We ran r2SCAN on ZrAuZn [P63/mmc] and found that its electric field gradient asymmetry η at the zirconium nucleus is 0.00, its Zn-site Vzz is 6.63 ×10²¹ V/m² and its electric field gradient asymmetry η at the zinc nucleus is 0.00. When K2MnCl2F2 [I4/mmm] is calculated with r²SCAN+U, the C11 is 70.8 GPa, the C12 is 35.3 GPa, the C13 is 13.2 GPa, the C33 is 48.9 GPa, the C44 is 10.9 GPa and the C66 is 34.2 GPa. When HoFeCoGe₂ [No. 119] is calculated with r²SCAN, with independent particles, the film extinction coefficient at 365 nm is 2.16 and the film RI at 365 nm is 2.68. We ran r2SCAN on Sc₂Pd₂In [No. 127] and found that its Sc 3d orbital occupancy per atom is 1.7, its EF-referenced center of mass of the occupied Sc 3d partial DOS is -2.24 eV, its Pd 4d orbital occupancy per atom is 9.3, its EF-referenced center of mass of the occupied Pd 4d partial DOS is -3.57 eV, its In 5s orbital occupancy per atom is 1.2 and its EF-referenced center of mass of the occupied In 5s partial DOS is -5.77 eV. We ran r2SCAN on Sc₆Ni₅Al [No. 65] and found that its average Bader volume of Sc is 11.1 Å^3, its average Bader volume of Ni is 21.4 Å^3 and its average Bader volume of Al is 20.9 Å^3. We ran r2SCAN on Al₄GaNP₄ [No. 44] (ε_[001] = -2%, uniaxial) and found that its volume is 18 Å^3/atom. We ran r²SCAN+rVV10 with HSE06 band edges on a tellurium interstitial (Teᵢ) in ordered Mg₀.₂₅Hg₀.₇₅Te [No. 215] and found that its trap level Et − Ev (0/2+) is 0.32 eV and its trap depth Ec − Et (0/2+) is 0.45 eV. We ran HSE06 on ScZr₂N₃ [No. 164] and found that its bulk modulus K is 253 GPa.